Simulation summary

- ordered Zn0.5Cd0.5SnO3 (R3): SevenNet-0 (machine-learned potential) unit cell volume (hexagonal axes) 372.6 Å³, number of atoms in the cell 30, volume per atom 12.42 Å³
- NbPtAg3Pd (C2/m): SevenNet-0 (machine-learned potential) unit cell volume 404.4 Å³, number of atoms in the cell 24
- TiTa3Nb2C6 (P3m1): revTPSS unit-cell volume (12 atoms) 131.9 Å³
- AlInO3 (Cmc2_1): HSE06+D3(BJ) unit cell volume 237.3 Å³, number of formula units Z 4, volume per atom 11.86 Å³
- Y4MnFe2AlO12 (P21/c): DFT-r2SCAN conventional cell volume 440.0 Å³, number of atoms in the cell 40
- Hg5MgSSe5 (Cm): DFT-HSE06 unit cell volume 647.4 Å³, number of atoms in the cell 24, volume per atom 26.97 Å³
- Ta3C2O (C2/m): DFT-r2SCAN unit-cell volume (Z = 4) 271.9 Å³
- Cs2InBTe5 (Pc): r2SCAN+rVV10 unit cell volume 726.7 Å³, number of atoms in the cell 18
- SnMgSrSe4 (Fdd2): HSE06+D3 cell volume V (Z = 32) 6113 Å³
- Ce3Li4Ge4 (Immm): r2SCAN+rVV10 unit cell volume 444.6 Å³, number of formula units Z 2
- NaInO (P4/mmm): SevenNet-l3i5 (machine-learned potential) unit cell volume (Z = 1) 49.54 Å³, volume per atom 16.51 Å³
- CdZn2Se3 (Cmc2_1): DFT-PBEsol cell volume V (Z = 4) 581.6 Å³
- AlSbO2F4 (P2_1/c): DFT-r2SCAN unit cell volume 186.7 Å³, number of formula units Z 2
- ZnTbKTe3 (Cmcm): r2SCAN+rVV10 unit cell volume 778.6 Å³, number of formula units Z 4
- AlRbC2O6 (R-3): DFT (LDA) cell volume (hexagonal axes) 350.5 Å³, number of atoms in the cell 30
- chalcopyrite AlAgS2: PET-OMAD-S (machine-learned potential) volume of the unit cell (Z = 4) 331.1 Å³
- BeZnS2 (P-4m2): DFT-r2SCAN unit cell volume 67.56 Å³, number of atoms in the cell 4
- MgThAsN (P4/nmm): HSEsol unit-cell volume 156.2 Å³, number of atoms in the cell 8
- Cs2ZnSn4 (P2/c): DFT-PBE cell volume V 664.7 Å³, number of formula units Z 2, volume per atom 47.48 Å³
- InCs3Sb2 (Ibam): r2SCAN+rVV10 unit cell volume 1107 Å³, number of formula units Z 4
- PbRhTiLi (F-43m): MACE-MPA-0+D3(BJ) (machine-learned potential) cell volume 249.6 Å³, number of formula units Z 4, volume per atom 15.60 Å³
- Mg4ZnO5 (C2/m): r2SCAN+rVV10 cell volume V 186.2 Å³, number of atoms in the cell 20
- Fe4SrBaO8 (P-31m): rigid-ion Morse (force field) (remark: not the ground state; doubtful: it relaxed to a cell whose proportions differ from the given one's by over 8%) conventional cell volume 198.6 Å³, number of formula units Z 1, volume per atom 14.19 Å³
- RbTmBr4 (C2/c): r2SCAN+rVV10 cell volume (Z = 4) 866.4 Å³